monoclinic C11H15FN2O5 (C2) by r2SCAN+rVV10 → volume of the conventional unit cell 1202 Å³, number of formula units Z 4
orthorhombic LaYB8 (Cmmm) by PBE → volume of the conventional unit cell (40 atoms) 426.8 Å³
orthorhombic Fe5Co2P (Cmcm) by r2SCAN → volume of the conventional unit cell 372.2 Å³, number of atoms in the cell 32, volume per atom 11.63 Å³
LaP3O9 (P21/c) by r2SCAN → volume of the conventional unit cell (Z = 4) 728.0 Å³
NaYVO4 (P4/nmm) by r2SCAN+U → volume of the conventional unit cell (14 atoms) 173.5 Å³
orthorhombic Y5Mg16Cu5 (Cmcm) by r2SCAN → volume of the conventional unit cell (104 atoms) 2272 Å³
LaNi2Ga2 (I4/mmm) by HSE06 → volume of the conventional unit cell 177.8 Å³, number of atoms in the cell 10
orthorhombic CdSO4 (anhydrous cadmium sulfate) (Cmcm) by r2SCAN → volume of the conventional unit cell (24 atoms) 292.6 Å³, volume per atom 12.19 Å³
Sn2BiSbSe5 (R3m) by rVV10 → volume of the conventional unit cell (hexagonal axes) 801.8 Å³, number of formula units Z 3, volume per atom 29.70 Å³
tetragonal Hg2ClI (I4mm) by rev-vdW-DF2 → volume of the conventional unit cell (8 atoms) 255.7 Å³
orthorhombic GaAlB2As4 (Amm2) by HISS+SOC → volume of the conventional unit cell 283.5 Å³, number of formula units Z 2
rhombohedral CsSr2O6I (R3) by PBEsol → volume of the conventional unit cell (hexagonal axes) 533.1 Å³, number of atoms in the cell 30, volume per atom 17.77 Å³
monoclinic Ge3S5Se (Cm) by rVV10 → volume of the conventional unit cell (Z = 2) 378.1 Å³
cubic Ti4Pd7Ge6 (Im-3m) by PBEsol → volume of the conventional unit cell (34 atoms) 521.9 Å³, volume per atom 15.35 Å³
tetragonal Ta2NiRh (I4/mmm) by r2SCAN → volume of the conventional unit cell (8 atoms) 118.7 Å³
rhombohedral SrTiO3 (strontium titanium trioxide) (R3m) by r2SCAN → volume of the conventional unit cell (hexagonal axes) 179.4 Å³, number of atoms in the cell 15